Formula, Symmetry, Method, Bulk modulus [GPa]
BaPdIn, C2/m, r²SCAN, 32
CBrN, "R3m, #160", rVV10, 14
SrRh2InGe, "P4/nmm, #129", r²SCAN, 109
Sc3PdZn2, "P-3m1, #164", r²SCAN, 94
Sr2Pd2In3, C2/m, r²SCAN, 55
MnGa(BO3)2, "P-1, #2", r2SCAN+U, 182
Zr4Ni2N, "Fd-3m, #227", r²SCAN, 155
β-K2SO4-type Ba2SiO4, -, r²SCAN, 80